At the r2SCAN meta-GGA level, Li₂LaIO₆ (space group R-3) shows an E above hull of 0.0 meV/atom, a cohesive energy of 4.43 eV/atom, a mass density of 4.97 g/cm^3 and a formation energy per atom including spin-orbit coupling of -1.884 eV/atom.